Simulation summary

Task: estimate the r²SCAN result for the lanthanum niobium iridium germanide La₂NbIr₃Ge₄ (space group P-4m2).
Answer: free-carrier plasma frequency 3.37 eV, rms band velocity at the Fermi level 3.52 ×10⁵ m/s, ρ0λ product 17.4 ×10⁻¹⁶ Ω m², min. plasma freq. 2.22 eV, maximum plasma frequency 3.82 eV and product of bulk resistivity and mean free path (ρ0λ) along the optimal axis 14.5 ×10⁻¹⁶ Ω m²

Task: estimate the r²SCAN result for BaMgSn₃ intermetallic (space group I-4m2).
Answer: spectral reflectance R(λ) at 450 nm 59 %, spectral reflectance R(λ) at 550 nm 56 %, spectral reflectance R(λ) at 633 nm 58 % and spectral reflectance R(λ) at 650 nm 58 %

Task: estimate the HSE06 result for a complex of a Mg atom occupying an In lattice site and a vacant P site (MgIn–VP) in zinc blende indium phosphide (remark: shallow levels aren't counted).
Answer: q_max (most positive stable charge) 2 e and most negative stable charge state 0 e

Task: estimate the r²SCAN result for alpha-lanthanum metaborate.
Answer: magnetic moment per atom 0.00 μ_B/atom

Task: estimate the r²SCAN result for ScMoAl intermetallic (space group Amm2).
Answer: atomic volume 18.0 Å³/atom

Q: What does r2SCAN+rVV10 give for amorphous Si-Ca-Al-O (cation ratio Si:Ca:Al = 56:32:12) (remark: a learned potential made the glass)?
A: The average Z*(Al) is 2.66 e, the average Z*(Ca) is 2.35 e, the average Z*(O) is -1.72 e and the average Z*(Si) is 3.06 e.

Q: What does SevenNet-0 (machine-learned potential) give for Mg₂CdTeSe₂ (space group Cc)?
A: The Voigt–Reuss–Hill shear modulus is 14.04 GPa, the modulus of elasticity (Hill average) is 37.70 GPa, the highest phonon frequency at q = 0 for the cell used in the calculation is 259.4 cm-1, the ΔE_mix vs. Cc Mg₂CdTe₃ and Cc Mg₂CdSe₃ is 13.50 meV per atom, the VRH Poisson's ratio is 0.343 and the polycrystalline longitudinal sound velocity is 3.775 km/s.

Q: What does r²SCAN give for SrAlSbO₅ (space group C2/c)?
A: The elastic constant C11 is 194 GPa, the elastic constant C12 is 72.6 GPa, the elastic constant C13 is 75.3 GPa, the elastic constant C22 is 299 GPa, the elastic constant C23 is 90.4 GPa and the elastic constant C33 is 234 GPa.

Q: What does r²SCAN give for Y2Co3Ni (space group R-3m)?
A: The Y 4d PDOS per atom integrated over occupied states is 2.4, the Y 4d-band center vs. EF (occupied states) is -2.40 eV, the Co 3d PDOS per atom integrated over occupied states is 7.8, the Co 3d-band center vs. EF (occupied states) is -2.28 eV, the Ni 3d PDOS per atom integrated over occupied states is 8.9 and the Ni 3d-band center vs. EF (occupied states) is -1.84 eV.

Task: estimate the r2SCAN+rVV10 with HSE06 band edges result for SrMg₂As₂(0001) [P-3m1] contacted by zirconium(0001) [P6₃/mmc] (remark: this method failed a lab check: a barrier's change between two metals on one substrate).
Answer: Schottky barrier Φn 0.09 eV and Schottky barrier Φp 1.77 eV

Task: estimate the r2SCAN+rVV10 with HSE06 band edges result for the magnesium silicon arsenide (001) [I-42d]/aluminum niobate (001) [C2/m] interface.
Answer: hole barrier from the film into the substrate 3.43 eV and electron barrier from the substrate into the film 0.07 eV

Task: estimate the r2SCAN+rVV10 result for Y₈GeSb₅ (space group I-4).
Answer: mean atoms-in-molecules (AIM) basin volume for Y 17.9 Å3, mean atoms-in-molecules (AIM) basin volume for Ge 36.0 Å3 and mean atoms-in-molecules (AIM) basin volume for Sb 40.4 Å3